PET-OMAD-S (machine-learned potential) predicts that HfGe (F-43m) has a unit-cell volume of 217.8 Å³, a number of atoms in the cell of 8 and a volume per atom of 27.22 Å³.

PBEsol gives NbW2C2N (Amm2) a volume of the conventional unit cell (Z = 2) of 125.2 Å³.

r²SCAN gives Rh2Ti (P63/mmc, No. 194) a volume of the conventional unit cell (6 atoms) of 85.41 Å³.

PBEsol gives Ti2Au2CuZnAl2 (P-4m2) a volume of the conventional unit cell of 121.5 Å³ and a number of atoms in the cell of 8.

r²SCAN predicts that MgInAlTe4 (I-4) has a cell volume V (Z = 2) of 480.8 Å³.

PBEsol gives SnSe2 (C2221) a cell volume V of 821.4 Å³, a number of atoms in the cell of 24 and a volume per atom of 34.23 Å³.

r2SCAN+U gives IrNi3O5 (P21/c, No. 14) a unit cell volume (Z = 8) of 693.4 Å³.

MACE-MPA-0 (machine-learned potential) gives CdOSeZn (I212121, No. 24) a cell volume of 311.4 Å³ and a number of atoms in the cell of 16.

r²SCAN gives RhTa (P21/m, No. 11) a unit cell volume (Z = 2) of 63.23 Å³.

r²SCAN gives AlBa2FO4Sr (P4/nmm, No. 129) a volume of the unit cell (18 atoms) of 327.4 Å³.

r²SCAN gives SnTa5 (Cmmm, No. 65) a unit cell volume (Z = 2) of 221.3 Å³ and a volume per atom of 18.44 Å³.

r²SCAN predicts that B9NSc (R-3m, No. 166) has a volume of the unit cell (hexagonal axes) of 521.4 Å³ and a number of atoms in the cell of 66.

r²SCAN predicts that InNa3O3 (P21/c, No. 14) has a cell volume of 416.6 Å³, a number of formula units Z of 4 and a volume per atom of 14.88 Å³.

LDA gives LaOsH6 (R-3m) (remark: doubtful) a unit cell volume (hexagonal axes) of 205.4 Å³ and a number of formula units Z of 3.

PBEsol predicts that Pb2CuWSe6 (I4/m) has a cell volume V (20 atoms) of 461.1 Å³ and a volume per atom of 23.05 Å³.

GFN1-xTB (tight binding) predicts that Ir7Sn (Fm-3m, No. 225) has a volume of the conventional unit cell (Z = 4) of 475.8 Å³.

PBEsol predicts that AlN2Ti (P4/mmm, No. 123) has a conventional cell volume (4 atoms) of 35.67 Å³.

PBE gives stishovite (O2Si) (P42/mnm, No. 136) a unit cell volume of 48.22 Å³ and a number of atoms in the cell of 6.

PBEsol gives PtTi3 (Cmcm, No. 63) a unit cell volume (Z = 4) of 261.6 Å³ and a volume per atom of 16.35 Å³.

PBEsol gives F6TiZn (Fm-3m, No. 225) a cell volume V (32 atoms) of 467.3 Å³.

r²SCAN gives BaSrAl4O4Se4 (C222) a unit cell volume (28 atoms) of 638.4 Å³.

r²SCAN gives Ti6InSb2 (P-62m) a unit cell volume (9 atoms) of 171.1 Å³.

PET-OMAD-S (machine-learned potential) gives N3Ta4Ti2 (Cm, No. 8) a volume of the conventional unit cell of 228.8 Å³, a number of atoms in the cell of 18 and a volume per atom of 12.71 Å³.

PET-MAD-S 1.6 (machine-learned potential) predicts that AlInO3 (R32, No. 155) has a volume of the unit cell (hexagonal axes) of 316.0 Å³ and a number of formula units Z of 6.